First-principles data

Crystal; Symmetry; Theory; Result
cubic RuSn; P2_13; DFT (r2SCAN); "theoretical density 10.65 g/cc; decomposition energy (negative if stable) 89 meV per atom; E_coh 4.81 eV per atom"
monoclinic Tl2In3Cl2Br3; Cm; DFT (PBEsol); compression modulus 21 GPa